| crystal | space group | theory | K_0 [GPa] | expt. |
|---|---|---|---|---|
| Ag9Si2O8(NO3) | P1 | DFT (r2SCAN) | 78 | - |
| La₃Mg₇Zn₄ | C2/m | DFT (r2SCAN) | 47 | - |
| Ca₂Pd₅P₂ | P4/mmm | DFT (r2SCAN) | 119 | - |
| K₃Ba₂US₆ | C2/m | r2SCAN+rVV10 | 33 | - |
| BaSr2Ag4 | Immm | DFT (r2SCAN) | 33 | - |
| germanium(IV) oxide | I4₁/amd | DFT (r2SCAN) | 200 | GeO2 (amorphous): bulk modulus = 23 GPa |
| ordered Ta₀.₅Nb₀.₅Ga | Pmc2₁ | DFT (r2SCAN) | 177 | - |
| Lu₂Cu₂S₂TeSe | Cm | DFT-PBEsol | 60 | - |